DFT results

| compound | symmetry | method | result |
|---|---|---|---|
| tetragonal Rh4Sc3Ti | P4/mmm | r2SCAN | stiffness matrix element C11 218 GPa; stiffness matrix element C12 117 GPa; stiffness matrix element C13 141 GPa; stiffness matrix element C33 169 GPa; stiffness matrix element C44 58.4 GPa; stiffness matrix element C66 56.2 GPa |
| BaAg2SnTeSe3 | P1 | r2SCAN+rVV10 | stiffness matrix element C44 13.5 GPa; stiffness matrix element C55 14.9 GPa; stiffness matrix element C66 14.9 GPa; stiffness matrix element C14 3.9 GPa; stiffness matrix element C15 -6.1 GPa; stiffness matrix element C16 -6.1 GPa |